| crystal | space group | theory | remark | result |
|---|---|---|---|---|
| strontium calcium iridium oxide (SrCa2IrO6) | P2_1/c, monoclinic | r²SCAN | - | elastic constant (C46) -1.2 GPa |
| CsAtF2 | R-3m, rhombohedral | r²SCAN | elastically unstable | elastic constant (C11) 19.1 GPa; elastic constant (C12) 10.5 GPa; elastic constant (C13) 11.5 GPa; elastic constant (C33) 17.8 GPa; elastic constant (C44) -0.7 GPa; elastic constant (C14) -0.2 GPa |
| silver tantalum tungsten oxide (AgTaWO6) | P-31c, trigonal | r²SCAN | - | elastic constant (C11) 228 GPa; elastic constant (C12) 148 GPa; elastic constant (C13) 35.6 GPa; elastic constant (C33) 64.4 GPa; elastic constant (C44) 13.5 GPa; elastic constant (C15) 0.8 GPa |
| GaTeF | Pnnm, orthorhombic | r²SCAN+rVV10 | - | elastic constant (C11) 36.5 GPa; elastic constant (C12) 13.5 GPa; elastic constant (C13) 23.6 GPa; elastic constant (C22) 43.0 GPa; elastic constant (C23) 14.6 GPa; elastic constant (C33) 87.7 GPa |
| yttrium iron silicide (Y2FeSi4) | Amm2, orthorhombic | r²SCAN | - | elastic constant (C44) 66.7 GPa; elastic constant (C55) 69.7 GPa; elastic constant (C66) 65.4 GPa |
| Sr2IrSi2 | C2/m | r²SCAN | - | elastic constant (C46) 4.4 GPa |
| Cu2Au6In | C2/m | r²SCAN | - | elastic constant (C46) 2.5 GPa |
| cristobalite-like GeSe2 | I-42d, tetragonal | r²SCAN+rVV10 and r²SCAN | - | elastic constant (C11) 42.4 GPa; elastic constant (C12) 0.8 GPa; elastic constant (C13) 25.7 GPa; elastic constant (C33) 42.0 GPa; elastic constant (C44) 27.9 GPa; elastic constant (C66) 11.4 GPa |
| KN3O4 | P2_1/c, monoclinic | r²SCAN | - | elastic constant (C11) 36.3 GPa; elastic constant (C12) 15.6 GPa; elastic constant (C13) 12.1 GPa; elastic constant (C22) 24.4 GPa; elastic constant (C23) 8.9 GPa; elastic constant (C33) 38.5 GPa |
| Ga8As7P | F-43m, cubic | r²SCAN | - | elastic constant (C11) 120 GPa; elastic constant (C12) 51.2 GPa; elastic constant (C44) 61.8 GPa |
| lanthanum nickel silicide (La3NiSi3) | Imm2, orthorhombic | r²SCAN | - | elastic constant (C44) 32.4 GPa; elastic constant (C55) 21.9 GPa; elastic constant (C66) 51.6 GPa |
| ZrRu4Ga3 intermetallic | R-3m, rhombohedral | r²SCAN | - | elastic constant (C11) 340 GPa; elastic constant (C12) 158 GPa; elastic constant (C13) 137 GPa; elastic constant (C33) 389 GPa; elastic constant (C44) 80.7 GPa; elastic constant (C14) -1.7 GPa |
| V2Cr2C3 | C2/m | r²SCAN | - | elastic constant (C44) 148 GPa; elastic constant (C55) 84.3 GPa; elastic constant (C66) 182 GPa; elastic constant (C15) 27.7 GPa; elastic constant (C25) 10.0 GPa; elastic constant (C35) 4.0 GPa |
| SrPt3Ga4 intermetallic | P4/mmm, tetragonal | r²SCAN | - | elastic constant (C11) 147 GPa; elastic constant (C12) 73.8 GPa; elastic constant (C13) 102 GPa; elastic constant (C33) 144 GPa; elastic constant (C44) 29.4 GPa; elastic constant (C66) 14.5 GPa |
| Pd4Pt4Al intermetallic | I4/mmm, tetragonal | r²SCAN | - | elastic constant (C11) 316 GPa; elastic constant (C12) 147 GPa; elastic constant (C13) 204 GPa; elastic constant (C33) 278 GPa; elastic constant (C44) 95.4 GPa; elastic constant (C66) 44.6 GPa |
| KSeO2F | P2_1/m, monoclinic | r²SCAN | - | elastic constant (C44) 7.6 GPa; elastic constant (C55) 7.9 GPa; elastic constant (C66) 15.2 GPa; elastic constant (C15) -1.2 GPa; elastic constant (C25) -1.9 GPa; elastic constant (C35) -3.3 GPa |
| C11H10ClCuN3O2 | P-1, triclinic | r²SCAN+rVV10 | - | elastic constant (C11) 22.4 GPa; elastic constant (C12) 12.5 GPa; elastic constant (C13) 7.7 GPa; elastic constant (C22) 40.4 GPa; elastic constant (C23) 13.4 GPa; elastic constant (C33) 33.4 GPa |
| sodium thallium molybdenum fluoride (NaTl2MoF6) | Fm-3m, cubic | r²SCAN+U | - | elastic constant (C11) 93.6 GPa; elastic constant (C12) 28.0 GPa; elastic constant (C44) 17.7 GPa |
| bismuth indium selenide (Bi3InSe6) | Cmc2_1, orthorhombic | r²SCAN+rVV10 | - | elastic constant (C44) 11.7 GPa; elastic constant (C55) 15.1 GPa; elastic constant (C66) 11.0 GPa |
| scandium bismuth arsenide (Sc2BiAs) | R-3m, rhombohedral | r²SCAN | - | elastic constant (C11) 129 GPa; elastic constant (C12) 42.3 GPa; elastic constant (C13) 56.0 GPa; elastic constant (C33) 122 GPa; elastic constant (C44) 58.1 GPa; elastic constant (C14) 15.1 GPa |
| Al2MnSe3S | P1, triclinic | r²SCAN | - | elastic constant (C11) 58.2 GPa; elastic constant (C12) 27.1 GPa; elastic constant (C13) 34.7 GPa; elastic constant (C22) 57.7 GPa; elastic constant (C23) 34.4 GPa; elastic constant (C33) 60.4 GPa |
| DyCoSn intermetallic | Pnma, orthorhombic | r²SCAN | - | elastic constant (C11) 131 GPa; elastic constant (C12) 44.0 GPa; elastic constant (C13) 52.4 GPa; elastic constant (C22) 171 GPa; elastic constant (C23) 54.8 GPa; elastic constant (C33) 110 GPa |
| titanite (TiCaSiO5) | C2/c, monoclinic | r²SCAN | - | elastic constant (C46) 25.4 GPa |
| strontium vanadium oxide (SrV2O6) | Pnma, orthorhombic | r²SCAN | - | elastic constant (C44) 58.0 GPa; elastic constant (C55) 32.5 GPa; elastic constant (C66) 58.9 GPa |